{"compound": "trigonal Cu3In2", "space_group": "P-3m1, #164", "method": "DFT (r2SCAN)", "net moment [μB/formula unit]": 0.00}